Computed values

compound, space group, case, experiment, theory, remark, result
K2NaInP2, Ibam, -, -, r2SCAN+SOC, -, intrinsic carrier concentration at 900 K 3.9e+15 cm^-3
CaV2O6, C2/m, interstitial Ca, -, r2SCAN with HSE06 band edges, further charges may be stable, "ZPL energy for hole capture by the +1 charge state 3.19 eV; lattice reorganization energy λ (h⁺ capture, initial q = +1) 0.43 eV; ⟨ħω⟩ (h⁺ capture, initial q = +1) 84 meV; S (Huang–Rhys, lower bound) for h⁺ capture at q = +1 5.2; classical barrier ΔE_b for non-radiative hole capture in the +1 charge state 4.37 eV; emission peak energy for radiative hole capture in charge state +1 2.76 eV"
Ta4W3, I4/mmm, -, -, r²SCAN, -, magnetization M 0.00 Bohr magnetons per atom
Ni3Ir2Ga3, Cmmm, -, -, r²SCAN, -, saturation magnetisation μ_0M_s 0.085 T; spin polarisation P(E_F) -28 %
ortho-II Ba4Y2Cu6O13, -, "(011) slab, outermost layer CuO2 (out of CuO3), subsurface Y", -, r²SCAN, -, WF 4.97 eV
Hf, P63/mmc, -, "Hf (hcp, P63/mmc): bulk modulus = 108 GPa", r²SCAN, -, bulk modulus 106 GPa
Tl3La2ScS6, C2/m, -, -, r2SCAN+rVV10, -, mean Bader charge on thallium atoms 0.60 e; mean Bader charge on lanthanum atoms 1.90 e; mean Bader charge on scandium atoms 1.88 e; mean Bader charge on sulfur atoms -1.25 e
KNbO3/Ca0.5Pb0.5Zr0.5Ti0.5O3 on Ba0.5Pb0.5Hf0.5Ti0.5O3(001), -, -, -, a dielectric-dependent hybrid+SOC, this method failed a lab check: barrier for electrons, conduction band offset ΔE_c (positive if lower in KNbO3) 1.223 eV
In2Te, -, "thin (100)-oriented layer, approx. thickness 9 Å, Au instead of the outermost In", -, SOGGA, -, WF 4.83 eV
Zr4GeC2As, P-6m2, "(11-20) surface, 8.4 Å film", -, r²SCAN, -, mean density of states in a window of roughly ±0.2 eV centred on E_F 0.360 states/eV per atom
thortveitite (Sc2Si2O7), -, -, -, PBEsol, -, mean Sc-site bond distance (CN = 6) 2.117 Å
Nb2Rh2InSb, I-42d, -, -, r²SCAN, -, highest longitudinal piezoelectric constant e 1.00 C/m2; longitudinal piezoelectric d constant maximised over direction 7.2 pC/N; largest shear piezoelectric strain coefficient 12.6 pC/N; magnitude of the hydrostatic piezoelectric strain constant 0.0 pC/N; largest longitudinal piezoelectric voltage constant 23.9 mV m/N; square of the maximum thickness-mode electromechanical coupling factor 1.3 %